Simulation summary

GaNb2Te4 (C2/m) by r2SCAN+rVV10 => plasma frequency 2.32 eV, rms band velocity at the Fermi level 3.88 ×10⁵ m/s, bulk resistivity × electron mean free path 38.2 ×10⁻¹⁶ Ω m², lowest plasma frequency ω_p 1.58 eV, maximum Drude plasma frequency 3.24 eV, ρ_0λ along the best axis 21.0 ×10⁻¹⁶ Ω m²
Sc4Se3S2 (C2/m, #12), (001) surface by r2SCAN+rVV10 => WF 4.2 eV
VTi2B6 (P6/mmm, #191) by r²SCAN => bulk modulus B_0 271 GPa
Ca4MgAg (P4/mmm) by r²SCAN => volume per atom 33 A^3/atom